Simulation summary

Formula  Theory  Remark  Result
Pd(100) on top of TiSi2(010) [Cmcm]  r2SCAN+rVV10  -  ideal work of separation 4.72 J/m²; minimum interfacial distance 2.33 Å; contact potential difference (CPD) -0.138 eV
CrO2(100) on top of Mg3NF3(100)  r2SCAN+rVV10  this method failed a lab check: work of separation  ideal work of separation 1.33 J/m²
HfSiO4(100) on top of CaF2(111)  r2SCAN+rVV10  -  ideal work of separation 1.04 J/m²; minimum interfacial distance 2.05 Å; interface dipole potential 0.813 eV
Bi2Ru2O7(111) on top of HfS2(0001)  r2SCAN+rVV10  this method failed a lab check: work of separation  ideal work of separation 0.702 J/m²
Sb2Te3(0001) on top of cubic CdSe(111)A  r2SCAN+rVV10  -  ideal work of separation 0.360 J/m²; minimum interfacial distance 3.17 Å; interface dipole potential -0.383 eV
TbTe(100) on top of tetragonal ZrO2(101)  r2SCAN+rVV10  this method failed a lab check: work of separation  ideal work of separation 0.90 J/m²
CaF2(111) on top of CdCl2(0001), coincidence cell 2  r2SCAN+rVV10  -  ideal work of separation 0.180 J/m²; minimum interfacial distance 2.99 Å; interface dipole potential 0.0863 eV
BaMg2Bi2(0001) on top of rhombohedral Ga2O3(0001)  r2SCAN+rVV10  -  ideal work of separation 2.26 J/m²; minimum interfacial distance 2.15 Å; interface dipole potential 0.158 eV
ScPt3(111) on top of YOF(0001)  r2SCAN+rVV10  this method failed a lab check: work of separation  ideal work of separation 0.80 J/m²
Fddd InOF(101) on Pn-3m Cu2O(110)  r2SCAN+rVV10  -  ideal work of separation 0.984 J/m²; minimum interfacial distance 1.84 Å; interface dipole potential 0.637 eV
Pb(111) on TaC(001) (rock salt structure)  r2SCAN+rVV10  -  ideal work of separation 1.05 J/m²; work of adhesion (limited to the metal's work of cohesion) 0.93 J/m²; contact angle 0 °; interfacial separation 2.80 Å
SrZn2P2(0001) on top of KHoS2(0001)  r2SCAN+rVV10  -  ideal work of separation 0.328 J/m²; minimum interfacial distance 3.29 Å; interface dipole potential 1.60 eV
P-4m2 InGaAs2(112) [zincblende (110)] on R-3m Sr2NBr(10-14)  r2SCAN+rVV10  -  ideal work of separation 0.73 J/m²; minimum interfacial distance 2.24 Å; interface dipole potential 2.06 eV
Sm2O2S(0001) on top of Ga2Te5(100)  r2SCAN+rVV10  -  ideal work of separation 0.32 J/m²; minimum interfacial distance 3.23 Å; interface dipole potential 0.11 eV
ZnSiN2(010) on top of orthorhombic BiVO4(010)  r2SCAN+rVV10  -  ideal work of separation 2.12 J/m²; minimum interfacial distance 1.66 Å; interface dipole potential -0.586 eV
P212121 BeO2H2(101) on R-3c Al2O3(0001)  r2SCAN+rVV10  -  ideal work of separation 1.10 J/m²; minimum interfacial distance 1.76 Å; interface dipole potential -0.587 eV
hexagonal NbN(10-10) on top of ZnSiO3(010)  r2SCAN+rVV10  this method failed a lab check: work of separation  ideal work of separation 0.71 J/m²
GaF3(10-14) on top of Sr2Nb2O7(010)  r2SCAN+rVV10  -  ideal work of separation 1.02 J/m²; minimum interfacial distance 1.99 Å; interface dipole potential 3.52 eV
Cm ScAl3N4(010) [wurtzite (11-20)] on Pm-3m SrTiO3(110)  r2SCAN+rVV10  -  ideal work of separation 2.08 J/m²; minimum interfacial distance 1.75 Å; interface dipole potential -0.128 eV
CuAu(101)/litharge-structured PbO(001) interface  r2SCAN+rVV10  this method failed a lab check: a work of adhesion's change between two substrates  ideal work of separation 0.670 J/m²; work of adhesion (limited to the metal's work of cohesion) 0.674 J/m²; contact angle 121 °
PrH2(111) on top of Ta2Se3(10-1)  r2SCAN+rVV10  -  ideal work of separation 1.23 J/m²; minimum interfacial distance 2.09 Å; contact potential difference (CPD) -1.76 eV
Fm-3m Cs2SnCl6(100) on I4/mmm Ca4Sb2O(001)  r2SCAN+rVV10  -  ideal work of separation 0.171 J/m²; minimum interfacial distance 3.01 Å; interface dipole potential -0.875 eV
MnPd(001) on top of Ni3Se2(10-11)  r2SCAN+rVV10  -  ideal work of separation 2.34 J/m²; minimum interfacial distance 2.46 Å; contact potential difference (CPD) -0.40 eV
cubic HfO2(111) on top of Ba3P4(100)  r2SCAN+rVV10  -  ideal work of separation 0.64 J/m²; minimum interfacial distance 2.54 Å; interface dipole potential -0.38 eV